First-principles data

[DFT-r2SCAN] BaSr2Re2O9 (R-3m): magnetic moment = 0.0 μB/atom
[DFT-r2SCAN] Sc5Ga2 (Ibam): magnetic moment = 0.4 μB/atom